Simulation summary

## La$_4$Ge$_2$Bi [I$\bar{4}$2d, #122]
r²SCAN results
ρλ product along the least favorable axis: 67.5 ×10⁻¹⁶ Ω m²
spin polarization of the current: 39 %